Calculated properties

Calculations on holes in zinc-blende BeSe (space group F-43m) with PBEsol on HSE06 bands + spin-orbit coupling yield a carrier drift mobility (300 K) of 260 cm2/V·s, a weighted carrier mobility at room temperature of 220 cm2/V·s, a D(300 K) of 6.7 cm²/s, a momentum scattering time (300 K) of 84 fs, an acoustic phonon contribution to resistivity (to the nearest 5%) of 25 and a conductivity effective mass at room temperature of 0.57 mₑ.

With PBEsol on HSE06 bands, we obtain for electrons in tetragonal ordered AlSb$_{0.5}$As$_{0.5}$ (space group P-4m2, tetragonal) a carrier drift mobility (300 K) of 1600 cm2/V·s, a weighted carrier mobility at room temperature of 150 cm2/V·s, a D(300 K) of 41 cm²/s, a momentum scattering time (300 K) of 210 fs, an acoustic phonon contribution to resistivity (to the nearest 5%) of 10 and a conductivity effective mass at room temperature of 0.22 mₑ.

Calculations on holes in orthorhombic ordered Mg$_{0.5}$Zn$_{0.5}$O (space group Pmc2$_{1}$, orthorhombic) with PBEsol on HSE06 bands + spin-orbit coupling yield a carrier drift mobility in the a direction at room temperature of 9.8 cm2/V·s, a 300 K charge-carrier drift mobility parallel to the b-axis of 1.5 cm2/V·s and a carrier drift mobility in the c direction at room temperature of 4.3 cm2/V·s.